Simulation summary

Q: What does r2SCAN+SOC give for electrons as charge carriers in stronadelphite (Sr5(PO4)3F)?
A: The Seebeck coefficient at 900 K (doping 1e+18 per cm³) is -544 μV/K, the Seebeck coefficient at 900 K (doping 1e+19 per cm³) is -348 μV/K and the Seebeck coefficient at 900 K (doping 1e+20 per cm³) is -165 μV/K.

Task: estimate the DFT (r2SCAN) result for the (011) surface plane of Cr1 Mn1 S4 Zn1 in Imma, No. 74 (top layer Zn, then 3 S).
Answer: work function 5.79 eV

Q: What does DFT (r2SCAN) give for Ba1 Mg1 O8 Se2 in R-3, No. 148?
A: The volume is 13.8 Å³ per atom.

Q: What does DFT (LDA) give for the (001) surface plane of O2 Sn1 in Fd-3m, No. 227 (8.9 Å film)?
A: The surface electron affinity is 5.55 eV.
In the lab, O2 Sn1 (P42/mnm) shows a surface electron affinity of 4.5 eV.

Q: What does r2SCAN+U+rVV10 on a learned potential's paths give for O migration by the vacancy mechanism in O1-NiO2 in P-3m1 (charge: -2, path: the easiest)?
A: The migration barrier is 2.62 eV.

Task: estimate the OFR2 result for Al1 In2 N4 Sc1 in Cmmm, No. 65 (at 1.5 GPa).
Answer: volume 11.2 Å³ per atom

Q: What does DFT (r2SCAN) give for Al1 Pd1 Sc1 Zn1 in F-43m, No. 216?
A: The mean Bader basin volume (Sc) is 10.5 Å³, the mean Bader basin volume (Pd) is 23.9 Å³, the mean Bader basin volume (Zn) is 17.8 Å³ and the mean Bader basin volume (Al) is 11.8 Å³.

Q: What does rVV10 give for Al1 O2 Pt1 in R-3m, No. 166 (remark: without LO-TO splitting)?
A: The highest zone-center phonon frequency is 743 cm⁻¹.

Q: What does r2SCAN+rVV10 give for C5H3AgO3 in P21/c?
A: The field gradient Vzz (Ag) is -13.1 ×10²¹ V/m² and the field gradient's asymmetry (Ag) is 0.43.

Q: What does r2SCAN+U give for Al1 Cr1 Mo1 O6 in P42nm, No. 102 (at 600 K)?
A: The lattice thermal conductivity (a) is 7.5 W/(m K), the lattice thermal conductivity (b) is 7.5 W/(m K) and the lattice thermal conductivity (c) is 7.7 W/(m K).

Task: estimate the hybrid DFT (HSE06) result for a Mg-for-Dy substitution (Mg_Dy) in Cs3 Dy1 S6 Tb2 in C2/m, No. 12 (remark: further charges may be stable; 4f levels left out).
Answer: transition level above valence band (+1/-1) 0.73 eV and transition level below conduction band (+1/-1) 2.26 eV

Task: estimate the DFT (r2SCAN) result for pre-perovskite PbTiO3 in I4/m, No. 87 (at 300 K).
Answer: lattice thermal conductivity 1.7 W/(m K), isotopically pure lattice thermal conductivity 1.7 W/(m K), lattice thermal conductivity in 100 nm grains 1.5 W/(m K), lattice thermal diffusivity 0.76 mm²/s, isochoric heat capacity 2.25 MJ/(m³ K) and heat capacity weighted anharmonic linewidth percent of frequency 4.8
As measured, PbTiO3 (P4mm) has a thermal conductivity of 2 W/(m K) (single crystal).

Q: What does DFT (LDA) give for F6 Nb1 Sr1 in Fm-3m, No. 225 (-3.6% uniaxial strain along [110], other dimensions held)?
A: The density of states within about 0.2 eV of the Fermi level is 1.578 states/eV per atom, the energy relative to the unstrained cell is 7.774 meV/atom and the uniaxial stress, positive in tension is -3.565 GPa.

Q: What does r2SCAN+rVV10 give for Pt3Sn(111)/anti-CdI2-structured Ta2C(01−11) (remark: this method failed its lab check)?
A: The work of separation is 3.74 J/m², the work of adhesion (at most twice the metal's surface energy) is 3.42 J/m² and the contact angle is 0 degrees.

Q: What does DFT (r2SCAN) give for Ca2AgSn5 in I-42m?
A: The resistivity times mean free path along worst axis is 25.6 ×10⁻¹⁶ Ω m².

Q: What does DFT (r2SCAN) give for YAsO in Imm2?
A: The absorption of a small sphere in water (400 to 700 nm) is 15 μm²/μm³ and the absorption of a small sphere in water (700 to 1350 nm) is 3.3 μm²/μm³.

Task: estimate the hybrid DFT (HSE06) result for Br16 Ir3 Sc12 in P-1, No. 2.
Answer: sizes of the largest moments within atomic spheres (Sc) 0.15 μB

Q: What does r2SCAN+U give for K1 Mn1 Np1 O6 in P312, No. 149?
A: The sizes of spin moments (with spin-orbit coupling, Mn) is 2.57 μB and the net spin moment (with spin-orbit coupling) is 2.99 μB per formula unit.

Q: What does PET-OMat-S (machine-learned potential) give for Ag1 Cu2 Ru1 in P2/m, No. 10 (+1.2% biaxial strain in the (001) plane)?
A: The energy relative to the unstrained cell is 3.897 meV/atom and the mean in-plane stress, positive in tension is 3.615 GPa.

Q: What does r2SCAN+SOC give for As4 Co3 La2 in P-4m2, No. 115?
A: The spin magnetisation is 0.06 T.

Q: What does hybrid DFT (HSE06) give for the (100) surface plane of Bi2 O6 W1 in Aea2, No. 41 (top layer a half layer of O, then O, Bi, W, Bi, O and 4 O, from the bulk band edges)?
A: The surface ionization energy is 7.55 eV.

Q: What does DFT (r2SCAN) give for O1 Sr1 Zn1 in C2/m, No. 12?
A: The volume is 16.4 Å³ per atom.

Q: What does PET-OMat-S (machine-learned potential) give for Fe2 Mn1 Ti3 in P4/mmm, No. 123 (at 8 GPa)?
A: The lowest optical phonon at the zone centre (negative if imaginary) is 118.7 cm⁻¹.

Task: estimate the DFT (r2SCAN) result for Ni1 Pt5 Sc4 in C2/m, No. 12.
Answer: elastic constant (C11) 173 GPa, elastic constant (C12) 128 GPa, elastic constant (C13) 99.0 GPa, elastic constant (C22) 235 GPa, elastic constant (C23) 136 GPa and elastic constant (C33) 241 GPa